Calculated properties

- MoTiSi4 (F222): DFT (r2SCAN) density 5.19 g/cm³, energy above competing phases 35 meV/atom, cohesive energy 5.30 eV/atom, states at Fermi level 0.28 per eV per atom